compound, symmetry, method, energy offset between the first and second valence bands [eV]
Br6 Rb2 Rh1 Tl1, "Fm-3m, no. 225", r2SCAN+rVV10, 0.00
InTa2F11, Ibam, DFT (r2SCAN), 0.01
Al1 Ca2 O6 Ta1, "I4/m, no. 87", DFT (r2SCAN), 0.00
C20H14Br2O2, "P-1, no. 2", r2SCAN+rVV10, 0.09
H5 Mg2 Rh1, "P4/nmm, no. 129", DFT (r2SCAN), 2.00
Ge1 O1, "I4/m, no. 87", r2SCAN+rVV10, 1.05
As1 Bi1 Cs2 Li4, "Pmm2, no. 25", r2SCAN+rVV10, 0.45
Br3 Cl1 Hg1 Rb2, "Immm, no. 71", r2SCAN+rVV10, 0.24
Br8 K3 Mg1 Tl3, "R-3m, no. 166", r2SCAN+rVV10, 0.14
Ag1 Ba1 F1 Po1, "P4/nmm, no. 129", r2SCAN+rVV10, 0.00
Ba1 In2 O4, "P2_1/m, no. 11", DFT (r2SCAN), 0.00
La5 N9 Si3, "Cmce, no. 64", DFT (r2SCAN), 0.00